Computed values

PtPd5 (space group P-6m2) was studied in SCAN, where its volume of the conventional unit cell (6 atoms) equals 88.92 Å³.

Within HSE06, TaWTi (space group Amm2) is found to have a volume of the conventional unit cell of 201.2 Å³ and a number of formula units Z of 4.